## Hf2N2S (space group No. 164), N vacancy
r2SCAN with HSE06 band edges results
remark: further charges may be stable
(3+/2+) CTL above the VBM: 0.35 eV
(3+/2+) CTL below the CBM: 1.41 eV
(2+/+) CTL above the VBM: 0.56 eV
(2+/+) CTL below the CBM: 1.20 eV
(+/0) CTL above the VBM: 1.75 eV
(+/0) CTL below the CBM: 0.01 eV

## magnesium gallate (MgGa2O4) (space group No. 91), antisite Mg on the Ga sublattice, Wyckoff position 4b at (0.5, 0.24, 0)
DD-RSH-CAM results
remark: further charges may be stable
(+/-) CTL above the VBM: 2.00 eV
(+/-) CTL below the CBM: 4.36 eV

## SrAs2O6 (space group No. 162), W incorporated on the As sublattice
r2SCAN with HSE06 band edges results
remark: further charges may be stable
(+/0) CTL above the VBM: 3.62 eV
(+/0) CTL below the CBM: 1.97 eV

## cuprous aluminum chloride (CuAlCl4) (space group No. 112), native Cl interstitial
HSE06 results
remark: further charges may be stable
(0/-) CTL above the VBM: 1.47 eV
(0/-) CTL below the CBM: 3.02 eV

## Sr2BN2F (space group No. 62), Be incorporated on the B sublattice
r2SCAN with HSE06 band edges results
(0/-) CTL above the VBM: 1.03 eV
(0/-) CTL below the CBM: 2.71 eV

## zircon (ZrSiO4), F incorporated on the O sublattice paired with N incorporated on the O sublattice
HSE06 results
remark: F_O–N_O(+5) may not be converged; the host may rearrange around F_O–N_O(+5)
(5+/2+) CTL above the VBM: 0.89 eV
(5+/2+) CTL below the CBM: 5.56 eV

## RbGaCr2O8 (space group No. 12), Cr vacancy
HSE06 results
(2+/+) CTL above the VBM: 0.84 eV
(2+/+) CTL below the CBM: 2.92 eV
(+/0) CTL above the VBM: 2.82 eV
(+/0) CTL below the CBM: 0.94 eV
(0/-) CTL above the VBM: 3.53 eV
(0/-) CTL below the CBM: 0.23 eV

## ZnSb2O6 (space group P42/mnm), Li on Zn's site
HSE06 results
remark: further charges may be stable
(0/-) CTL above the VBM: 0.35 eV
(0/-) CTL below the CBM: 2.42 eV